Computed values

Calculations on U3AlCs2O12 (#166) with r2SCAN meta-GGA yield a plasma energy of 1.22 eV, an rms band velocity at the Fermi level of 1.54 ×10⁵ m/s, a product of resistivity and mean free path of 57.2 ×10⁻¹⁶ Ω m², a ħω_p,min of 0.94 eV, a largest principal plasma frequency of 1.64 eV and a ρλ product along the best axis of 35.7 ×10⁻¹⁶ Ω m².

Calculations on GaZnPdMg2 (#11) with r2SCAN meta-GGA yield a plasma energy of 5.29 eV, an rms band velocity at the Fermi level of 8.35 ×10⁵ m/s, a product of resistivity and mean free path of 15.6 ×10⁻¹⁶ Ω m², a ħω_p,min of 4.24 eV, a largest principal plasma frequency of 6.51 eV and a ρλ product along the best axis of 10.6 ×10⁻¹⁶ Ω m².

Calculations on Zn2La (#191) with r2SCAN meta-GGA yield a plasma energy of 4.29 eV, an rms band velocity at the Fermi level of 4.18 ×10⁵ m/s, a product of resistivity and mean free path of 12.3 ×10⁻¹⁶ Ω m², a ħω_p,min of 4.04 eV, a largest principal plasma frequency of 4.75 eV and a ρλ product along the best axis of 9.81 ×10⁻¹⁶ Ω m².

With r2SCAN meta-GGA, we obtain for AuMg3Ba (#11) a plasma energy of 3.73 eV, an rms band velocity at the Fermi level of 5.60 ×10⁵ m/s, a product of resistivity and mean free path of 21.1 ×10⁻¹⁶ Ω m², a ħω_p,min of 3.56 eV, a largest principal plasma frequency of 3.94 eV and a ρλ product along the best axis of 19.9 ×10⁻¹⁶ Ω m².

With r2SCAN meta-GGA, we obtain for Bi4Pd6Ca (#187) a plasma energy of 4.02 eV, an rms band velocity at the Fermi level of 5.55 ×10⁵ m/s, a product of resistivity and mean free path of 17.9 ×10⁻¹⁶ Ω m², a ħω_p,min of 3.72 eV, a largest principal plasma frequency of 4.55 eV and a ρλ product along the best axis of 14.6 ×10⁻¹⁶ Ω m².

Calculations on Ga3Pd2Mg2 (#12) with r2SCAN meta-GGA yield a plasma energy of 5.37 eV, an rms band velocity at the Fermi level of 8.50 ×10⁵ m/s, a product of resistivity and mean free path of 15.7 ×10⁻¹⁶ Ω m², a ħω_p,min of 4.01 eV, a largest principal plasma frequency of 6.75 eV and a ρλ product along the best axis of 11.0 ×10⁻¹⁶ Ω m².

Calculations on Ag5Pd5Ba2 (#47) with r2SCAN meta-GGA yield a plasma energy of 3.88 eV, an rms band velocity at the Fermi level of 7.44 ×10⁵ m/s, a product of resistivity and mean free path of 25.1 ×10⁻¹⁶ Ω m², a ħω_p,min of 3.33 eV, a largest principal plasma frequency of 4.78 eV and a ρλ product along the best axis of 18.2 ×10⁻¹⁶ Ω m².

With r2SCAN meta-GGA, we obtain for Ru10MnNb5B4 (#83) a plasma energy of 2.83 eV, an rms band velocity at the Fermi level of 3.34 ×10⁵ m/s, a product of resistivity and mean free path of 22.2 ×10⁻¹⁶ Ω m², a ħω_p,min of 1.86 eV, a largest principal plasma frequency of 4.13 eV and a ρλ product along the best axis of 11.6 ×10⁻¹⁶ Ω m².

With r2SCAN meta-GGA, we obtain for ScMg3Zn4 (I4/mmm) a plasma energy of 5.86 eV, an rms band velocity at the Fermi level of 8.04 ×10⁵ m/s, a product of resistivity and mean free path of 12.4 ×10⁻¹⁶ Ω m², a ħω_p,min of 5.77 eV, a largest principal plasma frequency of 6.04 eV and a ρλ product along the best axis of 12.2 ×10⁻¹⁶ Ω m².

Calculations on InPdNiMg (#216) with r2SCAN meta-GGA yield a plasma energy of 7.03 eV, an rms band velocity at the Fermi level of 7.98 ×10⁵ m/s and a product of resistivity and mean free path of 8.10 ×10⁻¹⁶ Ω m².

Calculations on In3Cu2Y2 (#12) with r2SCAN meta-GGA yield a plasma energy of 3.73 eV, an rms band velocity at the Fermi level of 5.70 ×10⁵ m/s, a product of resistivity and mean free path of 21.0 ×10⁻¹⁶ Ω m², a ħω_p,min of 3.10 eV, a largest principal plasma frequency of 4.02 eV and a ρλ product along the best axis of 17.3 ×10⁻¹⁶ Ω m².

With r2SCAN meta-GGA, we obtain for InIr4MgSc2 (#123) a plasma energy of 5.23 eV, an rms band velocity at the Fermi level of 7.27 ×10⁵ m/s, a product of resistivity and mean free path of 13.8 ×10⁻¹⁶ Ω m², a ħω_p,min of 5.19 eV, a largest principal plasma frequency of 5.25 eV and a ρλ product along the best axis of 13.7 ×10⁻¹⁶ Ω m².

Calculations on B20 CoSi (#198) with r2SCAN meta-GGA yield a plasma energy of 0.88 eV, an rms band velocity at the Fermi level of 1.49 ×10⁵ m/s and a product of resistivity and mean free path of 114 ×10⁻¹⁶ Ω m².

Calculations on CuNi2Zr (#59) with r2SCAN meta-GGA yield a plasma energy of 4.19 eV, an rms band velocity at the Fermi level of 4.28 ×10⁵ m/s, a product of resistivity and mean free path of 13.1 ×10⁻¹⁶ Ω m², a ħω_p,min of 2.95 eV, a largest principal plasma frequency of 4.78 eV and a ρλ product along the best axis of 10.5 ×10⁻¹⁶ Ω m².

Calculations on IrLaCaSr2 (#123) with r2SCAN meta-GGA yield a plasma energy of 2.79 eV, an rms band velocity at the Fermi level of 4.17 ×10⁵ m/s, a product of resistivity and mean free path of 28.4 ×10⁻¹⁶ Ω m², a ħω_p,min of 2.75 eV, a largest principal plasma frequency of 2.81 eV and a ρλ product along the best axis of 27.3 ×10⁻¹⁶ Ω m².

Calculations on Sr2Au (Pnma) with r2SCAN meta-GGA yield a plasma energy of 2.26 eV, an rms band velocity at the Fermi level of 2.97 ×10⁵ m/s, a product of resistivity and mean free path of 31.6 ×10⁻¹⁶ Ω m², a ħω_p,min of 1.93 eV, a largest principal plasma frequency of 2.60 eV and a ρλ product along the best axis of 25.6 ×10⁻¹⁶ Ω m².

Calculations on Ru4MnCr (#38) with r2SCAN meta-GGA yield a plasma energy of 3.15 eV, an rms band velocity at the Fermi level of 2.44 ×10⁵ m/s, a product of resistivity and mean free path of 13.5 ×10⁻¹⁶ Ω m², a ħω_p,min of 2.77 eV, a largest principal plasma frequency of 3.77 eV and a ρλ product along the best axis of 9.52 ×10⁻¹⁶ Ω m².

With r2SCAN meta-GGA, we obtain for Pd2NiMg2Sc5 (#127) a plasma energy of 2.65 eV, an rms band velocity at the Fermi level of 2.66 ×10⁵ m/s, a product of resistivity and mean free path of 20.7 ×10⁻¹⁶ Ω m², a ħω_p,min of 2.37 eV, a largest principal plasma frequency of 3.12 eV and a ρλ product along the best axis of 17.6 ×10⁻¹⁶ Ω m².

Calculations on Ga2SrGe2 (#164) with r2SCAN meta-GGA yield a plasma energy of 2.40 eV, an rms band velocity at the Fermi level of 5.98 ×10⁵ m/s, a product of resistivity and mean free path of 54.7 ×10⁻¹⁶ Ω m², a ħω_p,min of 1.87 eV, a largest principal plasma frequency of 2.63 eV and a ρλ product along the best axis of 47.4 ×10⁻¹⁶ Ω m².

With r2SCAN meta-GGA, we obtain for Sr2CoGaN (P4/mmm) a plasma energy of 2.73 eV, an rms band velocity at the Fermi level of 4.00 ×10⁵ m/s, a product of resistivity and mean free path of 28.7 ×10⁻¹⁶ Ω m², a ħω_p,min of 2.36 eV, a largest principal plasma frequency of 3.35 eV and a ρλ product along the best axis of 20.8 ×10⁻¹⁶ Ω m².

Calculations on CeCuF5 (C2/c) with r2SCAN meta-GGA yield a plasma energy of 0.78 eV, an rms band velocity at the Fermi level of 0.55 ×10⁵ m/s, a product of resistivity and mean free path of 81.4 ×10⁻¹⁶ Ω m², a ħω_p,min of 0.13 eV, a largest principal plasma frequency of 1.28 eV and a ρλ product along the best axis of 29.9 ×10⁻¹⁶ Ω m².

With r2SCAN meta-GGA, we obtain for Mg4Ag2Al (R-3m) a plasma energy of 6.70 eV, an rms band velocity at the Fermi level of 10.4 ×10⁵ m/s, a product of resistivity and mean free path of 11.8 ×10⁻¹⁶ Ω m², a ħω_p,min of 6.30 eV, a largest principal plasma frequency of 6.90 eV and a ρλ product along the best axis of 11.1 ×10⁻¹⁶ Ω m².

Calculations on ZnNi2Y6 (#71) with r2SCAN meta-GGA yield a plasma energy of 1.76 eV, an rms band velocity at the Fermi level of 1.82 ×10⁵ m/s, a product of resistivity and mean free path of 31.5 ×10⁻¹⁶ Ω m², a ħω_p,min of 1.44 eV, a largest principal plasma frequency of 1.98 eV and a ρλ product along the best axis of 26.0 ×10⁻¹⁶ Ω m².

Calculations on Ni21SnB20 (Pm-3m) with r2SCAN meta-GGA yield a plasma energy of 2.26 eV, an rms band velocity at the Fermi level of 1.86 ×10⁵ m/s and a product of resistivity and mean free path of 19.2 ×10⁻¹⁶ Ω m².